{"compound": "WRu2Al8", "space_group": "C2/m", "method": "r²SCAN", "volume of the unit cell [Å³]": 316.3, "number of formula units Z": 2}
{"compound": "BaSrTiSnO₆", "space_group": "Pmmm", "method": "GGA-PBEsol", "unit cell volume [Å³]": 130.0, "number of formula units Z": 1, "volume per atom [Å³]": 13.00}
{"compound": "Mo2AlB2", "space_group": "P4/mbm", "method": "GGA-PBEsol", "cell volume (Z = 2) [Å³]": 107.0}
{"compound": "Pb₄S₃", "space_group": "C2/m", "method": "HSE", "volume of the unit cell (Z = 2) [Å³]": 382.5, "volume per atom [Å³]": 27.32}
{"compound": "TiIrRhIn", "space_group": "I-4m2", "method": "HSE12", "unit cell volume (Z = 2) [Å³]": 122.8, "volume per atom [Å³]": 15.35}
{"compound": "Sr₅N₂Se₂", "space_group": "C2/m", "method": "LDA", "conventional cell volume (Z = 2) [Å³]": 447.1}
{"compound": "Pb8Se3S3Te2", "space_group": "F222", "method": "GGA-PBEsol", "volume of the conventional unit cell (64 atoms) [Å³]": 1838}
{"compound": "TaMoRu₄Pt₂", "space_group": "I4/mmm", "method": "GGA-PBEsol", "unit cell volume (Z = 2) [Å³]": 229.1}
{"compound": "C₉H₆O₃W", "space_group": "P2₁/m", "method": "r²SCAN+rVV10", "cell volume (Z = 2) [Å³]": 418.8}
{"compound": "C₁₀H₇Br₂NO₂", "space_group": "P-1", "method": "r²SCAN+rVV10", "unit cell volume (Z = 2) [Å³]": 506.0, "volume per atom [Å³]": 11.50}
{"compound": "Gd₂O₃ (gadolinium oxide)", "space_group": "P6₃/mmc", "method": "HSE", "volume of the conventional unit cell (Z = 2) [Å³]": 160.4, "volume per atom [Å³]": 16.04}
{"compound": "TlFeAlF₆", "space_group": "C2", "method": "r²SCAN+U", "cell volume [Å³]": 287.3, "number of atoms in the cell": 18, "volume per atom [Å³]": 15.96}
{"compound": "La₄Zr₃O₁₂", "space_group": "R-3", "method": "GGA-PBEsol", "conventional cell volume (hexagonal axes) [Å³]": 770.2, "number of formula units Z": 3}
{"compound": "La₂AuZnSi₂", "space_group": "P-6m2", "method": "r²SCAN", "volume of the conventional unit cell (Z = 1) [Å³]": 138.8}
{"compound": "SrIrZn3", "space_group": "P4/nmm", "method": "r²SCAN", "cell volume V [Å³]": 207.2, "number of atoms in the cell": 10, "volume per atom [Å³]": 20.72}
{"compound": "ZrTiSe₄", "space_group": "P-4m2", "method": "GGA-PBE", "unit cell volume [Å³]": 137.6, "number of formula units Z": 1, "volume per atom [Å³]": 22.93}
{"compound": "CoPtSi4", "space_group": "P4/mmm", "method": "MACE-MPA-0 (machine-learned potential)", "volume of the unit cell [Å³]": 87.31, "number of atoms in the cell": 6}
{"compound": "ScGa₇Al₈As₈P₈", "space_group": "P1", "method": "r²SCANh", "conventional cell volume [Å³]": 698.6, "number of formula units Z": 1}
{"compound": "YRh2B2C", "space_group": "I4/mmm", "method": "LDA", "volume of the conventional unit cell [Å³]": 142.1, "number of atoms in the cell": 12}
{"compound": "TaNb6Zn", "space_group": "Pm-3", "method": "r²SCAN", "unit cell volume [Å³]": 142.0, "number of atoms in the cell": 8, "volume per atom [Å³]": 17.75}
{"compound": "Cs₂Rb₂SeS₃", "space_group": "Pmm2", "method": "r²SCAN", "unit cell volume (8 atoms) [Å³]": 334.1}
{"compound": "Nb₂MoO₈", "space_group": "P2₁", "method": "r²SCAN+rVV10", "unit-cell volume [Å³]": 264.9, "number of formula units Z": 2, "volume per atom [Å³]": 12.04}
{"compound": "Ti₃C", "space_group": "P6₃/mcm", "method": "r²SCAN", "unit cell volume [Å³]": 117.2, "number of formula units Z": 2}
{"compound": "LaLuV₂O₈", "space_group": "I-4m2", "method": "r²SCAN+D3(BJ)-ATM", "unit-cell volume [Å³]": 332.8, "number of atoms in the cell": 24}